Computed values

Crystal & Space group & Functional & Remark & Result \\
\hline
BaZn$_2$Bi$_2$ & P4/nmm & r2SCAN & - & unit-cell volume 288.0 Å³; number of atoms in the cell 10 \\
HfNbSi$_2$ & P4/mmm & optB86b-vdW & - & unit-cell volume 71.70 Å³; number of atoms in the cell 4 \\
ZrC & P63/mmc & PBE & - & unit-cell volume 62.20 Å³; number of atoms in the cell 4 \\
Ba(C$_3$H$_2$O$_3$N$_3$)$_2$·2H$_2$O & P$\bar{1}$ & r2SCAN+rVV10 & - & unit-cell volume (58 atoms) 552.7 Å³ \\
NiAs-type CuSn & - & r2SCAN & - & unit-cell volume (4 atoms) 74.32 Å³ \\
Pt$_2$CrTe$_2$ & R3m & r2SCAN & - & unit-cell volume (hexagonal axes) 362.2 Å³; number of atoms in the cell 15 \\
Mg4ZnSe5 & Cmc21 & HSEsol & - & unit-cell volume 1006 Å³; number of formula units Z 4 \\
FeNiO2 & P2/m & PET-OMat-S (machine-learned potential) & doubtful & unit-cell volume (Z = 1) 40.15 Å³; volume per atom 10.04 Å³ \\
LiAgBiNbO$_6$ & R3 & PBEsol & - & unit-cell volume (hexagonal axes) 363.2 Å³; number of atoms in the cell 30; volume per atom 12.11 Å³ \\
NiV2S4 & C2/m & PBEsol & - & unit-cell volume (14 atoms) 196.5 Å³; volume per atom 14.03 Å³ \\
Pb$_5$SnTe$_6$ & C2/m & LDA & - & unit-cell volume (Z = 2) 781.8 Å³ \\
Hg$_2$SSe & R$\bar{3}$m & PBE & doubtful & unit-cell volume (hexagonal axes, 12 atoms) 276.7 Å³ \\
Tl$_2$Mn(SO$_4$)$_2$·6H$_2$O & P2$_1$/c & r2SCAN+U+rVV10 & - & unit-cell volume (62 atoms) 667.7 Å³ \\
BaBe2P2 & P-3m1 & r2SCAN & - & unit-cell volume 94.40 Å³; number of formula units Z 1; volume per atom 18.88 Å³ \\
K2BaNpTe4 & P2/m & r2SCAN+rVV10 & - & unit-cell volume (8 atoms) 314.4 Å³ \\
TiNiAl$_5$ & Cm & SevenNet-0 (machine-learned potential) & - & unit-cell volume 217.7 Å³; number of formula units Z 2; volume per atom 15.55 Å³ \\
Ba$_2$SiGe$_3$ & Imm2 & PET-MAD-S 1.6 (machine-learned potential) & - & unit-cell volume (12 atoms) 328.9 Å³; volume per atom 27.41 Å³ \\
Ge2In2Te5 & P-3m1 & rev-vdW-DF2 & - & unit-cell volume 265.1 Å³; number of atoms in the cell 9; volume per atom 29.45 Å³ \\
W$_2$VTe$_4$Se$_2$ & P3m1 & rVV10 & - & unit-cell volume 228.6 Å³; number of formula units Z 1 \\
Ca$_3$Sn & P6$_3$/mmc & r2SCAN+D3(BJ) & - & unit-cell volume 243.2 Å³; number of atoms in the cell 8 \\
MnP-type VS & - & PBEsol & - & unit-cell volume 103.9 Å³; number of atoms in the cell 8 \\
C3S8 & P-1 & rVV10 & - & unit-cell volume 449.5 Å³; number of atoms in the cell 22 \\
Cs$_2$PdF$_6$ & Fm$\bar{3}$m & PBE & - & unit-cell volume 790.9 Å³; number of atoms in the cell 36 \\
LaGaZn & C2/m & MACE-MPA-0 (machine-learned potential) & - & unit-cell volume (12 atoms) 274.1 Å³ \\
In2SnSb & R3m & PBEsol & - & unit-cell volume (hexagonal axes, Z = 3) 341.5 Å³ \\
K2SiO3 & Cmcm & r2SCAN+rVV10 & - & unit-cell volume (24 atoms) 389.5 Å³; volume per atom 16.23 Å³ \\
AlGaAsSb & Cc & PET-OMAD-S (machine-learned potential) & - & unit-cell volume 410.3 Å³; number of formula units Z 4 \\
Pt4S3Se3Te2 & Pm & PBE+D3(BJ) & - & unit-cell volume (12 atoms) 239.5 Å³ \\
MgSn$_2$HgS$_4$ & P2/m & PBEsol & - & unit-cell volume 171.1 Å³; number of atoms in the cell 8; volume per atom 21.38 Å³ \\
Sn3Si3Ge10 & Imm2 & PET-OMat-S (machine-learned potential) & - & unit-cell volume 813.1 Å³; number of atoms in the cell 32; volume per atom 25.41 Å³ \\
La$_2$Au$_6$Zn & P$\bar{3}$m1 & HSE06 & - & unit-cell volume 196.2 Å³; number of atoms in the cell 9 \\
Pt8Pd2ZnHg & I4/mmm & HSE06 & - & unit-cell volume 367.7 Å³; number of atoms in the cell 24 \\